Calculated properties

* KBaB5O9 (space group P21/c), on the r2SCAN structure: an optimally tuned hybrid with spin-orbit coupling theoretical lowest direct bandgap 8.83 eV
* tetragonal CsCaTlF4 (space group I4mm): DFT-r2SCAN ρ_calc 5.282 g/cm3, average nearest-neighbor distance ⟨dNN⟩ 2.397 angstrom, lattice parameter along the a axis 4.447 angstrom, c 14.42 angstrom, average distance from the Ca site to its 6 nearest neighbors 2.232 angstrom
* hexagonal NaNbSe2 (space group P63/mmc): r2SCAN+rVV10 bulk modulus B0 71 GPa
* Hf6InN (space group R-3), neutral He interstitial, 32-atom cell, from the pure elements: PET-OMat-S (machine-learned potential) E_form 1.20 eV
* tetragonal Cu10ZnFe4Sn5S20 (space group I-42m): DFT-r2SCAN magnetization M 0.00 μ_B/atom
* zircon-type HfSiO4, Si(Hf)-B(Si): DFT-HSE06 pair binding energy (Fermi energy at mid-gap, > 0 is attractive) 1.10 eV, pair binding energy (Fermi energy at the conduction band edge, > 0 is attractive) -0.37 eV, pair binding energy (neutral pair from neutral constituents, > 0 is attractive) 1.46 eV
* tetragonal NiAl4Si (space group P4/mmm): DFT-HSE06 theoretical bandgap energy 0.00 eV
* tetragonal PbZr3O8 (space group I-42m): DFT-r2SCAN largest linear electro-optic coefficient 3.70 pm/V, largest product of the cubed refractive index and the Pockels coefficient 46.4 pm/V, highest n³r normalized by the relative permittivity in the field direction 1.12 pm/V
* Sc2Zn3Al (space group P63/mmc), (10-10) surface, 13.6 Å film: MS-B86bl theoretical bandgap energy 0.00 eV
* gillespite (BaFeSi4O10): LAK shear modulus (isotropic average) 30.3 GPa, tensile modulus (isotropic) 82.0 GPa, ν_iso 0.351, C11 178 GPa, C12 97.9 GPa, C13 61.5 GPa
* a-SiN:H (56 at.% Si, 15 at.% N and 29 at.% H, ρ = 2.368 g/cm³): r2SCAN+rVV10 (remark: a learned potential made the glass; this method failed its lab check; its conductivities tend to be low) Allen–Feldman thermal conductivity κAF at T = 600 K 0.727 W/(m K)
* chalcopyrite MgSiP2 (space group I-42d): LAK ρ_calc 2.26 g/cm3, E_hull (compound itself excluded from the hull) -103 meV per atom; vs experimental value: density = 2.296 g/cm³ (chalcopyrite, X-ray)
* tetragonal ScFePd6 (space group P4/mmm): DFT-r2SCAN mean Bader charge on scandium atoms 1.66 e, mean Bader charge on iron atoms 0.84 e, mean Bader charge on palladium atoms -0.42 e
* rhombohedral CsLaIn2I6 (space group R3): DFT-r2SCAN (remark: without LO-TO splitting) highest phonon wavenumber at q = 0 (without LO–TO splitting) 126 1/cm
* Zn2SiO4-I: DFT-r2SCAN specific heat capacity at constant volume cV (T = 298 K) 0.549 J/(g K)
* alpha-HgI2 (space group P42/nmc): r2SCAN+rVV10 bulk modulus B0 15 GPa; vs experimental value: bulk modulus = 15.08 GPa (tetragonal, 293 K, adiabatic, Hill average of single-crystal elastic constants, ultrasonic pulse)